DFT results

## In₂Al₂GaSb₄As in #44
r²SCAN+D3(BJ)-ATM+SOC results
unit cell volume: 596.2 Å³
number of formula units Z: 2

## Li₈VO₆ in #148
SevenNet-0 (machine-learned potential) results
unit cell volume (hexagonal axes, 45 atoms): 380.9 Å³

## SmAgO₂ in #166
r2SCAN results
volume of the unit cell (hexagonal axes, 12 atoms): 212.6 Å³

## GaAlSbP in P3m1
PBEsol results
cell volume V: 98.04 Å³
number of formula units Z: 1

## La4NiO7 in C2/m
PBE+U results
cell volume V: 371.5 Å³
number of formula units Z: 2

## trigonal tellurium
PET-OMat-S (machine-learned potential) results
cell volume: 105.5 Å³
number of atoms in the cell: 3

## Ti₃Cr₂N₅ in #12
PBEsol results
unit cell volume (Z = 2): 179.1 Å³

## Y₃Al₄N₇ in #12
PET-OMat-S (machine-learned potential) results
unit-cell volume (28 atoms): 323.9 Å³

## K₂BaCoO₄ in #121
r²SCAN+U results
unit cell volume: 290.6 Å³
number of formula units Z: 2

## BiAlO₃ in #160
PET-MAD-S 1.6 (machine-learned potential) results
unit cell volume (hexagonal axes, Z = 3): 167.4 Å³

## body-centered cubic trisilver phosphate
MACE-MPA-0+D3(BJ) (machine-learned potential) results
unit cell volume: 222.1 Å³
number of formula units Z: 2

## In2AsSb in Pmc21
PBEsol results
unit-cell volume: 250.5 Å³
number of atoms in the cell: 8